Computed values

At the PBEsol level, Sr2CdAu [Amm2] (on the lattice of Sr2MgAu) shows an electron-phonon coupling strength λ of 0.302 and an electron mean free path at 300 K of 8.612 nm.

At the r²SCAN level, Sr2ZnGa4Al3 [P-4m2] shows a 400–700 nm absorption cross section per volume of a sphere in water in the small-particle limit of 10 μm²/μm³ and a 700–1350 nm absorption cross section per volume of a sphere in water in the small-particle limit of 5.5 μm²/μm³.

At the v2-sregTM level, CoAl [Pmmn] shows a magnetic moment per atom of 0.10 μB per atom.

At the r²SCAN level, Au2NiAl [P4mm] shows a density of states at the Fermi level of 0.34 per eV per atom.

At the r²SCAN level, BaPF [Cmcm] shows an unscreened intraband plasma energy of 3.26 eV, a minimum principal-axis bare plasma energy ħω_p,min of 0.07 eV, an energy of the lowest plasmon mode of 2.48 eV, a spectral width of the transmission window above the plasmon of 0.40 eV and a solar absorptivity of the opaque material of 64 %.

At the revTPSS level, LaB6 [Pm-3m] shows a lattice parameter along the a axis of 4.135 Å. Experimentally, it has a = 4.157 Å (CaB6 type).

At the r2SCAN with the coupling to phonons level, Ti2InN [P6_3/mmc] shows a linear specific heat coefficient at the r2SCAN level of 7.31 mJ/(mol K²).

According to r2SCAN+rVV10, NaIn2As2 [C2/m] has an enthalpy of formation of -0.33 eV per atom.

At the HSE06 level, amorphous Si33.6Mg4.6O42.1N19.8 (remark: a learned potential made the glass) shows a computed electronic gap counting tail states of 4.351 eV.

According to PBEsol, Cu2InAlTe4 [I-42m] has a computed lowest direct bandgap of 0.298 eV.

According to r²SCAN, β-cristobalite-type GeO2 [I-42d] (+1% biaxial strain in the (001) plane) has a lattice parameter along the a axis of 5.109 Å, a lattice constant c of 7.468 Å, a calculated density of 3.566 g/cm^3, a ⟨d_NN⟩ of 1.749 Å, a minimum first-shell distance around O of 1.749 Å and a largest O–ligand distance in the first coordination shell of 1.749 Å. Experimentally, unstrained GeO2 (α) has a density of 6.239 g/cm³.

According to r²SCAN, Sc4Ag3Zn [P4/mmm] has a ⟨q_Bader⟩(Sc) of 1.52 e, a ⟨q_Bader⟩(Ag) of -1.55 e and a ⟨q_Bader⟩(Zn) of -1.44 e.

At the r2SCAN+rVV10 level, amorphous Ti89Ta11 oxide (remark: a learned potential made the glass) shows an ε_∞ of 5.53 and an ε(0) of 30.9.

At the rVV10 level, SbN2F5 [Immm] (remark: without LO-TO splitting) shows a highest optical phonon frequency at Γ of 2324 1/cm.

According to PET-OMat-S (machine-learned potential), Y4BNS2 [P2/m] (remark: without LO-TO splitting) has a highest optical phonon frequency at Γ of 502 1/cm.

According to Stillinger-Weber (force field), HgZn3S4 [Cm] (at 1 GPa) has a lowest q = 0 optical phonon frequency ν_opt (minus sign if imaginary) of 69.63 1/cm.